DFT-r2SCAN run on monoclinic La3FeSn3 in C2/m, No. 12 finished: cell volume V (Z = 4) = 814.8 Å³
TM run on spinel Hf3N4 finished: cell volume (56 atoms) = 731.4 Å³
DFT-r2SCAN run on BaCaZr2O6 in P4/mmm finished: volume of the conventional unit cell = 143.9 Å³, number of atoms in the cell = 10, volume per atom = 14.39 Å³
DFT-PBEsol run on trigonal Hf32CuC28S8 in P3m1, No. 156 finished: unit cell volume (Z = 1) = 940.5 Å³
DFT-r2SCAN run on AlB2-type HfB2 in P6/mmm finished: conventional cell volume = 29.64 Å³, number of formula units Z = 1
DFT-r2SCAN run on triclinic AgNbO4 in P-1, No. 2 finished: volume of the conventional unit cell = 987.1 Å³, number of formula units Z = 12
r2SCAN+rVV10 run on monoclinic PdPtSeBr2 in Cm, No. 8 finished: volume of the conventional unit cell = 241.9 Å³, number of atoms in the cell = 10
DFT-PBEsol run on rhombohedral KAg2AsCl6 in R-3, No. 148 finished: conventional cell volume (hexagonal axes, 30 atoms) = 839.8 Å³